DFT results

TaMnPt2 (space group I4/mmm, #139) was studied in PET-OMat-S (machine-learned potential) (remark: without LO-TO splitting), where its highest Γ-point phonon frequency equals 214 cm-1.
Within LDA, MoGaO4 (space group I4_1md, #109) (remark: doubtful: it includes the strain energy of another functional's geometry) is found to have a formation energy of -2.21 eV/atom.
The (100) surface of Sr5Sn2P6 (space group Pbam) (ending in half a plane of Sr over P) was studied in r²SCAN+rVV10, where its outward displacement of the outermost Sr atoms relative to the slab centre equals -0.28 Å.
Sr5Ag2Zn (space group I4/mcm) was studied in r²SCAN, where its shear modulus equals 11.3 GPa, its modulus of elasticity in tension equals 29.1 GPa, its Poisson's coefficient ν equals 0.29, its density equals 4.15 g/cm^3, its bulk modulus equals 23.0 GPa and its A_U equals 0.19.
Within r²SCAN, CaMgIn2 (space group P4/mmm) is found to have an ε′(633 nm) of -20 and an imaginary permittivity ε″ at 633 nm of 15.
Within r²SCAN, Ag2Au6Ga (space group Immm) is found to have an Ag-4d N(E_F) per eV per Ag atom of 0.037, an Au-5d N(E_F) per eV per Au atom of 0.069, a Ga-4s N(E_F) per eV per Ga atom of 0.082 and a Ga-4p N(E_F) per eV per Ga atom of 0.39.
CsGa5Sb6 (space group P4_2/nnm, #134) was studied in HSE, where its computed VBM–CBM gap equals 1.01 eV.
Within r²SCAN with HSE06 band edges, the Mg(Al) defect in monoclinic GaAlO3 (remark: further charges may be stable) is found to have a zero-phonon line energy E_ZPL for capture of an electron by the defect with charge 0 of 3.84 eV, a reorganization energy for electron capture by the q = 0 defect of 1.23 eV, a mean energy of the phonons coupled to electron capture by a center of charge 0 of 63 meV, a lower bound to the Huang-Rhys S factor for electron capture at a centre in charge state 0 of 19.4, a classical barrier for nonradiative electron capture in the 0 charge state of 1.39 eV and an E_em (radiative e⁻ capture, initial charge 0) of 2.61 eV.
Within r²SCAN, W3Ru3Ir2 (space group Pmmm) is found to have a computed VBM–CBM gap of 0.00 eV.
Within r²SCAN, the 119Sn Mössbauer parameters of La2Ir2Sn (space group C2/c, #15) is found to have a Sn isomer shift relative to CaSnO3 or SnO2 of 1.65 mm/s, a Sn Mössbauer ΔE_Q of -0.43 mm/s, a principal component of the electric field gradient at the tin site of 5.04 ×10²¹ V/m² and a Sn quadrupolar asymmetry parameter η_Q of 0.38.
Hf8CN (space group Fm-3m, #225) was studied in GGA-PBEsol, where its near-Fermi-level density of states (DOS, window half-width ≈ 0.2 eV) equals 1.030 states/eV per atom, its G_Hill equals 81.82 GPa, its Hill-averaged Young's modulus equals 208.3 GPa, its second-order elastic constant C11 equals 251.0 GPa, its second-order elastic constant C12 equals 103.9 GPa and its second-order elastic constant C44 equals 87.83 GPa.
Within PET-OMAD-S+D3(BJ) (machine-learned potential), Mg4GeSiO8 (space group P3m1, #156) is found to have a minimum optical phonon frequency ω_min at the Γ point (imaginary modes negative) of 121.4 cm-1, a Tr(κ_L)/3 at 300 K of 7.713 W/m-K, a lattice thermal conductivity κ_⊥ (normal to c) at 300 K of 5.872 W/m-K, a lattice contribution to the c-axis thermal conductivity at 300 K of 11.40 W/m-K and a lattice thermal conductivity (κ_xx + κ_yy + κ_zz)/3 at 300 K with one isotope per element of 7.868 W/m-K.